DFT results

## SiO2 (P1, no. 1)
r2SCAN results
unit-cell volume: 204.8 Å³
number of formula units Z: 4

## Ca2Cu2ZnO2S2 (I4/mmm)
r2SCAN results
unit cell volume: 262.3 Å³
number of formula units Z: 2
volume per atom: 14.57 Å³

## Ga4AlP4As (Imm2, no. 44)
PBEsol results
volume of the unit cell (20 atoms): 413.4 Å³

## Ca6SiN2Se (R32, no. 155)
HSE06 results
volume of the conventional unit cell (hexagonal axes): 649.8 Å³
number of atoms in the cell: 30

## Sn2HfNbO6 (P4/mmm, no. 123)
MACE-MPA-0 (machine-learned potential) results
unit cell volume (Z = 1): 140.3 Å³

## BaCu2SiTe2Se2 (P3121, no. 152)
r2SCAN+rVV10 results
volume of the unit cell (24 atoms): 640.1 Å³
volume per atom: 26.67 Å³

## Cu2MgGeO4 (P2/c, no. 13)
r2SCAN results
cell volume V: 174.2 Å³
number of formula units Z: 2

## RaI3Br (P1, no. 1)
r2SCAN results
cell volume (Z = 2): 453.9 Å³

## Cu12Al3Si (P4/mmm, no. 123)
r2SCAN results
volume of the conventional unit cell: 190.7 Å³
number of atoms in the cell: 16

## S phase (MgCuAl2)
PBE results
volume of the conventional unit cell: 265.9 Å³
number of formula units Z: 4

## LiLaPdPb (F-43m, no. 216)
PBE results
volume of the unit cell (Z = 4): 353.1 Å³

## Sc2Se3 (R-3m, no. 166)
HSE06+D3 results
unit cell volume (hexagonal axes, Z = 3): 367.9 Å³

## Cd7S6Te (R-3m)
r2SCAN results
unit-cell volume (hexagonal axes): 900.1 Å³
number of atoms in the cell: 42

## Dy2Rh3Si5 (C2/c, no. 15)
r2SCAN results
conventional cell volume (40 atoms): 647.6 Å³

## NbW4 (I4/m, no. 87)
vdW-DF-cx results
volume of the unit cell: 160.3 Å³
number of formula units Z: 2

## BaGaGeSb3 (P21/m, no. 11)
r2SCAN results
unit cell volume: 385.5 Å³
number of formula units Z: 2
volume per atom: 32.12 Å³